HISS run on SrMo6Se8 (R-3), W substituting for Mo, 1 in 12 (remark: doubtful: the cells may differ in a second way, such as a distortion that only some of them made, so their differences needn't come from the stated change) finished: density of states within about 0.4 eV of the Fermi level = 0.258 states/eV per atom
OFR2 run on W3MoN4 (Pmn21) finished: density of states within about 0.4 eV of the Fermi level = 0.528 states/eV per atom
optB88-vdW run on Mo2Ru3Co2 (P3m1, no. 156), W dopant on a Mo site (site 2 of 4), 25% W substitution finished: density of states within about 0.4 eV of the Fermi level = 1.071 states/eV per atom, spin polarisation near the Fermi level = -6.59 %, net spin moment of the cell = 3.748 μB, largest spin moment on one atom = 1.431 μB
GGA-PBEsol run on SrAs (P-6m2, no. 187) finished: density of states within about 0.4 eV of the Fermi level = 0.131 states/eV per atom
GGA-PBEsol run on RhPtPdSn (Pmmm, no. 47), neutral Pt-on-Rh antisite defect, 32-atom supercell finished: density of states within about 0.4 eV of the Fermi level = 0.728 states/eV per atom
TM run on monoclinic V6C5 (C2/m), neutral N interstitial, 33-atom cell finished: density of states within about 0.4 eV of the Fermi level = 0.524 states/eV per atom
GGA-PBEsol run on La2Ti4PdRh3 (Amm2, no. 38) (remark: doubtful: it relaxed to a cell whose proportions differ from the given one's by over 8%) finished: density of states within about 0.4 eV of the Fermi level = 0.873 states/eV per atom, shear modulus (Hill average) = 32.76 GPa, Young's modulus (Hill average) = 90.08 GPa, highest zone-centre vibration of the computed cell = 310.7 cm⁻¹, energy of mixing from LaTi2Rh2 and LaTi2Pd2 in the I4/mmm structure = -10.57 meV/atom, Poisson's ratio (Hill average) = 0.375
SOGGA run on paramontroseite VO2, Ca dopant on a vanadium site, 1-in-8 replacement finished: density of states within about 0.4 eV of the Fermi level = 0.398 states/eV per atom, spin polarisation near the Fermi level = 66.82 %, net spin moment of the cell = 5 μB, largest spin moment on one atom = 1.323 μB
r2SCAN+D3(BJ) run on ordered Zn0.25Hg0.75P2 (C2/m, no. 12), (100) plane strained biaxially by +1.5% (remark: doubtful: a label or description may not fit the structure that was computed) finished: density of states within about 0.4 eV of the Fermi level = 0.158 states/eV per atom, energy relative to the unstrained cell = 2.327 meV/atom, mean in-plane stress, positive in tension = 1.283 GPa
rev-vdW-DF2 run on NbTe2 (P63/mmc, no. 194), (0001) plane strained biaxially by +1% finished: density of states within about 0.4 eV of the Fermi level = 0.668 states/eV per atom, energy relative to the unstrained cell = 1.842 meV/atom, mean in-plane stress, positive in tension = 1.241 GPa
r2SCAN+rVV10 run on 1T-TiTe2 (P-3m1), Co substituting for Ti, 1 in 9 finished: density of states within about 0.4 eV of the Fermi level = 0.432 states/eV per atom
LDA run on Ru2AlGe (P4/mmm, no. 123) finished: density of states within about 0.4 eV of the Fermi level = 0.478 states/eV per atom
r²SCAN run on Sc7P3 (P63mc, no. 186), W dopant on a Sc site (site 1 of 3), 1-in-28 replacement finished: density of states within about 0.4 eV of the Fermi level = 0.793 states/eV per atom
vdW-DF-cx run on Ag2CuInS4 (Fmm2, no. 42) finished: density of states within about 0.4 eV of the Fermi level = 0.616 states/eV per atom
BEEF-vdW run on HfB12 (Fm-3m, no. 225) finished: density of states within about 0.4 eV of the Fermi level = 0.099 states/eV per atom, shear modulus (Hill average) = 206.3 GPa, Young's modulus (Hill average) = 480.3 GPa, elastic constant C11 = 437.2 GPa, elastic constant C12 = 139.0 GPa, elastic constant C44 = 256.3 GPa
GGA-PBEsol run on MnFe5Ga6 (Immm, no. 71) (remark: not the ground state) finished: density of states within about 0.4 eV of the Fermi level = 0.939 states/eV per atom, spin polarisation near the Fermi level = -62.60 %, largest spin moment on one atom = 2.454 μB
rSCAN run on CuAlGe (F-43m, no. 216), neutral Cu-on-Ge antisite defect, 24-atom supercell finished: density of states within about 0.4 eV of the Fermi level = 0.266 states/eV per atom
optB88-vdW run on Zn2CdGe3As6 (C2, no. 5) finished: density of states within about 0.4 eV of the Fermi level = 0.168 states/eV per atom, energy of mixing from ZnGeAs2 and CdGeAs2 in the P-4m2 structure = 4.325 meV/atom
HSE run on RhCu2Al3 (P4/mmm, no. 123) finished: density of states within about 0.4 eV of the Fermi level = 0.275 states/eV per atom
rVV10 run on ordered HfS1.25Te0.75 (Pm, no. 6), uniaxial [100] strain of -0.8% finished: density of states within about 0.4 eV of the Fermi level = 0.161 states/eV per atom, energy relative to the unstrained cell = 0.516 meV/atom, uniaxial stress, positive in tension = -0.787 GPa
HSE run on Ni4AlGe3 (Im-3m, no. 229) finished: density of states within about 0.4 eV of the Fermi level = 0.252 states/eV per atom, highest zone-centre vibration of the computed cell = 288.0 cm⁻¹, energy of mixing from NiAl and NiGe in the Pm-3m structure = -19.76 meV/atom
GGA-PBEsol run on CaCdCu4O6 (Pmm2, no. 25) finished: density of states within about 0.4 eV of the Fermi level = 0.287 states/eV per atom
WC run on Zn2VSe2S2 (C2, no. 5), 1/1 SL finished: density of states within about 0.4 eV of the Fermi level = 0.314 states/eV per atom, spin polarisation near the Fermi level = 93.64 %, largest spin moment on one atom = 0.963 μB
HSE run on Ta3FeNi (Cmmm, no. 65), 1/1 SL finished: density of states within about 0.4 eV of the Fermi level = 0.610 states/eV per atom, spin polarisation near the Fermi level = -11.99 %, largest spin moment on one atom = 2.628 μB